DFT results

Cs3Pb2CdBr9 (P-3m1) | HSE06 | calculated band gap: 2.84 eV
trigonal Ba2TiMnSe6 (P-3m1, No. 164), (0001) in-plane biaxial strain of +1.5% | r2SCAN (remark: not the ground state) | calculated band gap: 0.00 eV
tetragonal LiCu3 (I4/mmm, No. 139) | LDA | calculated band gap: 0.00 eV
C11H14Cl2N2Sn (P-1) | HSE06 | calculated band gap: 3.57 eV